Computed values

formula & theory & result \\
\hline
InGaN₂ (110) [Pmc2₁] [wurtzite (10-10)] with a PtS (101) [P4₂/mmc] overlayer & r2SCAN+rVV10 with HSE06 band edges & VBM of PtS relative to InGaN₂ 1.07 eV; CBM of PtS relative to InGaN₂ 1.04 eV \\
Rb₂Se (111) [Fm3̄m] with a CaS (100) [Fm3̄m] overlayer & r2SCAN+rVV10 with HSE06 band edges & VBM of CaS relative to Rb₂Se -1.14 eV; CBM of CaS relative to Rb₂Se -0.379 eV \\